Calculated properties

| Compound | Space group | Functional | Ratio of bulk modulus to shear modulus | P-wave velocity V_P [km s⁻¹] | Shear-wave speed c_s [km s⁻¹] | Average acoustic velocity [km s⁻¹] | Debye characteristic temperature [K] | κ_ph,min [W/m-K] |
|---|---|---|---|---|---|---|---|---|
| TbBr | R-3m, no. 166 | r2SCAN+rVV10 | 1.73 | 2.80 | 1.60 | 1.78 | 170 | 0.34 |
| Ba₂SrZn₃F₁₂ | R-3m, no. 166 | r2SCAN | 3.24 | 4.44 | 2.08 | 2.34 | 285 | 0.80 |